{"formula": "NaTlCdTe2", "sg": "C2/m, #12", "xc": "r²SCAN+rVV10", "average atomic basin volume of sodium from Bader analysis [Å³]": 10.7, "average atomic basin volume of thallium from Bader analysis [Å³]": 33.1, "average atomic basin volume of cadmium from Bader analysis [Å³]": 24.3, "average atomic basin volume of tellurium from Bader analysis [Å³]": 47.9}
{"formula": "C4H9N3O6", "sg": "P1, #1", "xc": "r²SCAN+rVV10", "average atomic basin volume of carbon from Bader analysis [Å³]": 6.3, "average atomic basin volume of hydrogen from Bader analysis [Å³]": 3.5, "average atomic basin volume of oxygen from Bader analysis [Å³]": 16.6, "average atomic basin volume of nitrogen from Bader analysis [Å³]": 11.9}
{"formula": "RhIrZn4Si2", "sg": "P-6m2, #187", "xc": "r2SCAN", "average atomic basin volume of rhodium from Bader analysis [Å³]": 19.1, "average atomic basin volume of iridium from Bader analysis [Å³]": 23.0, "average atomic basin volume of zinc from Bader analysis [Å³]": 12.5, "average atomic basin volume of silicon from Bader analysis [Å³]": 12.2}
{"formula": "Sr3Ga2Si2", "sg": "Immm, #71", "xc": "r2SCAN", "average atomic basin volume of strontium from Bader analysis [Å³]": 21.4, "average atomic basin volume of gallium from Bader analysis [Å³]": 25.2, "average atomic basin volume of silicon from Bader analysis [Å³]": 37.0}
{"formula": "Cs6MnTe4", "sg": "P63mc", "xc": "r²SCAN+rVV10", "average atomic basin volume of cesium from Bader analysis [Å³]": 41.7, "average atomic basin volume of manganese from Bader analysis [Å³]": 17.5, "average atomic basin volume of tellurium from Bader analysis [Å³]": 58.5}
{"formula": "NaH3F4", "sg": "R-3c, #167", "xc": "r2SCAN", "average atomic basin volume of sodium from Bader analysis [Å³]": 8.5, "average atomic basin volume of hydrogen from Bader analysis [Å³]": 0.9, "average atomic basin volume of fluorine from Bader analysis [Å³]": 16.9}
{"formula": "Na3(CO3)F", "sg": "R-3c, #167", "xc": "r2SCAN", "average atomic basin volume of sodium from Bader analysis [Å³]": 8.0, "average atomic basin volume of carbon from Bader analysis [Å³]": 3.4, "average atomic basin volume of oxygen from Bader analysis [Å³]": 15.5, "average atomic basin volume of fluorine from Bader analysis [Å³]": 15.6}
{"formula": "Zr4AlC2S", "sg": "P-6m2", "xc": "r2SCAN", "average atomic basin volume of zirconium from Bader analysis [Å³]": 13.6, "average atomic basin volume of aluminum from Bader analysis [Å³]": 26.4, "average atomic basin volume of carbon from Bader analysis [Å³]": 14.9, "average atomic basin volume of sulfur from Bader analysis [Å³]": 21.0}